| formula | symmetry | system | theory | remark | result |
|---|---|---|---|---|---|
| chalcopyrite LiInTe2 | I-42d | - | r²SCAN, of the electrons alone, at long wavelengths | - | optical birefringence 0.079; index of refraction (n) 2.539 |
| Tl2ZnBr4 | P21/m | - | r²SCAN with spin–orbit coupling | - | r2SCAN+SOC band gap 3.33 eV |
| pyrochlore samarium stannate | - | temperature: 300 | Boltzmann equation in r²SCAN | - | mean phonon thermal conductivity at 300 K calculated with the r2SCAN functional 5.08 W/(m·K); lowest directional κL at 300 K (r2SCAN, phonon BTE) 5.08 W/(m·K); r2SCAN Boltzmann-transport lattice thermal conductivity anisotropy (highest/lowest direction) at 300 K 1.00; average frequency-normalised phonon broadening at 300 K at the r2SCAN level 3.0 %; coherence fraction κC/(κP + κC) at 300 K from r2SCAN BTE calculations 8.66 % |
| CaLaFeSnO6 | Pc | - | hybrid DFT (HSE06) | - | theoretical energy gap 3.79 eV |
| Rh5Ta4Zn | No. 123 | - | DFT (r2SCAN) | - | density of states at the Fermi energy including spin-orbit interaction 0.73 per eV per atom; cohesive energy including spin-orbit coupling 6.30 eV per atom |
| AgAu4Pd2Pt | No. 123 | - | DFT (r2SCAN) | - | interband imaginary permittivity ε″ at 0.5 eV 39; interband imaginary permittivity ε″ at 0.75 eV 24; interband imaginary permittivity ε″ at 1 eV 25; interband imaginary permittivity ε″ at 1.25 eV 22; interband imaginary permittivity ε″ at 1.5 eV 19; interband imaginary permittivity ε″ at 2 eV 14 |
| Ag2MnSn | No. 225 | - | DFT-LDA | - | electronic density of states near the Fermi level (within about 0.2 eV) 0.376 states/eV per atom; average band velocity magnitude at EF 6.455 10⁵ m/s; spin polarization around the Fermi energy -36.03 %; maximum local spin moment 3.598 μB |
| F6FeRh | No. 148 | - | r²SCAN+U | - | site-projected magnetic moment of Fe 4.06 μB; site-projected magnetic moment of Rh 0.08 μB; site-projected magnetic moment of F 0.08 μB |
| GaAl2P2Sb | I-4m2 | +3% biaxial strain in the (001) plane | DD-r²SCANH | - | theoretical energy gap 1.62 eV |
| barite-type potassium perchlorate | - | hole carriers | HSE06 with spin–orbit coupling | The holes are so heavy that they may hop rather than move in bands, which the calculation assumes | highest power factor normalised by the relaxation time at 600 K 9.1 ×10¹⁰ W/(m K² s) |
| CrZrNbO6 | P42nm | - | r²SCAN+U and HSE06 | - | static dielectric constant κ 32.0 |
| Ag3Nb4 | No. 191 | lattice fixed to that of Nb4Cu3 | DFT (PBEsol) | - | electronic density of states near the Fermi level (within about 0.2 eV) 0.853 states/eV per atom; Voigt–Reuss–Hill shear modulus 98.60 GPa; VRH Young's modulus 268.9 GPa; C11 504.6 GPa; C12 315.7 GPa; C13 199.8 GPa |
| Ni2SnBi | Pmmn | - | DFT (r2SCAN) | - | cell volume per atom 18.0 Å3/atom |
| MgSeO3 (magnesium selenite) | No. 62 | - | DFT (r2SCAN) | - | electron effective mass mn* (density of states) 3.1 m_e; effective density of states for electrons at T = 300 K 1.4e+20 cm⁻³; gap to the next-higher conduction band 0.00 eV; effective mass of a hole (m*h) 2.5 m_e; density-of-states mass md* for holes 4.0 m_e; effective density of states in the valence band at 300 K 2e+20 cm⁻³ |
| SrRh2As2 | I4/mmm | +1.2% uniaxial strain along [001] | hybrid DFT (HSE06) | - | theoretical energy gap 0.00 eV |
| MoS3SeTa | No. 164 | Se_S⁰ (site 3 of 3), 36-atom supercell | r²SCAN+rVV10 | - | average nearest-neighbor outward relaxation at the defect site 0.046 Å; largest host-atom relaxation distance 0.059 Å |
| film of SrCaSi (100) (Pnma) on BaO2 (110) (I4/mmm) | - | - | r²SCAN+rVV10 | - | ideal work of separation 1.14 J/m^2; d_min (film–substrate) 2.15 Å; potential step due to the interface dipole 0.65 eV |
| monolayer SnSe2 on TaN(100) | - | - | r²SCAN+rVV10 | the sheet didn't stay whole | vertical distance between the monolayer and the surface 2.44 Å; contact work function 3.18 eV; sheet-induced vacuum level shift 1.93 eV |
| In3La5Sr | No. 189 | - | DFT (r2SCAN) | - | K0 39 GPa |
| O0.4545Hf0.1818Si0.1818N0.1818 glass | - | Ga_Si, site-averaged | hybrid DFT (HSE06) | this method failed its lab check in oxides; a learned potential made the glass; the carrier often lies away from the defect | charge-state transition level (0/-) referenced to the VBM 0.93 eV; charge-state transition level (0/-) under the CBM 3.45 eV; charge-state transition level (-/2-) referenced to the VBM 4.10 eV; charge-state transition level (-/2-) under the CBM 0.29 eV; charge-state transition level (2-/3-) referenced to the VBM 3.73 eV; charge-state transition level (2-/3-) under the CBM 0.66 eV |
| K2O7PuTa2 | No. 139 | - | r²SCAN+U | - | heat of formation -3.01 eV per atom |
| HNU | No. 166 | - | DFT (r2SCAN) | - | mean net atomic charge of U from Bader analysis 2.19 e; mean net atomic charge of N from Bader analysis -1.57 e; mean net atomic charge of H from Bader analysis -0.62 e |
| Fe3Pt2PdNi6 | Pmm2 | - | DFT-LDA | - | electronic density of states near the Fermi level (within about 0.4 eV) 1.037 states/eV per atom; spin polarization around the Fermi energy -54.32 %; maximum local spin moment 2.917 μB |
| Cd4SeS3 | R3m | Cd vacancy, site 3a at 0 0 0, in the growth that favours it most | r²SCAN+rVV10 with HSE06 band edges | further charges may be stable | defect formation energy with EF halfway between the VBM and CBM 1.45 eV |
| B5Ba2LiO10 | No. 11 | - | DFT (r2SCAN) | - | cell volume per atom 11.7 Å3/atom |
| ClCrLuO4 | No. 12 | - | DFT (r2SCAN) | - | average volume of lutetium atoms by Bader partitioning 11.8 Å³; average volume of chromium atoms by Bader partitioning 7.1 Å³; average volume of chlorine atoms by Bader partitioning 28.1 Å³; average volume of oxygen atoms by Bader partitioning 15.0 Å³ |
| Hf13S24 | P-1 | - | DFT (r2SCAN) | - | mean net atomic charge of Hf from Bader analysis 2.15 e; mean net atomic charge of S from Bader analysis -1.17 e |
| AlHfMnRu | No. 216 | - | DFT (r2SCAN) | - | size of the spin moment per hafnium atom with spin-orbit interaction included 0.16 μB; size of the spin moment per manganese atom with spin-orbit interaction included 3.72 μB; size of the spin moment per ruthenium atom with spin-orbit interaction included 0.38 μB; total ms (with SOC) 3.79 μB per formula unit |
| K2CdBr2Cl2 | C2/m | -1.5% biaxial strain in the (001) plane | DFT (r2SCAN) | without LO-TO splitting | top zone-centre optical mode 229 1/cm |
| YScO3 (yttrium scandate) | No. 148 | at 300 kelvin | DFT (r2SCAN) | - | cubic anharmonicity of the forces at classical thermal amplitudes as a percentage of the harmonic term 14; percentage of the inverse lifetime of heat-carrying phonons due to four-phonon collisions 3; percentage of κ_lat carried by phonon coherences 4 |
| NaPO3 (sodium metaphosphate) | No. 2 | - | DFT (r2SCAN) | - | K0 49 GPa |
| Ga3Se2 | No. 166 | - | hybrid DFT (HSE06) | doubtful: it includes the strain energy of another functional's geometry | heat of formation -0.33 eV per atom |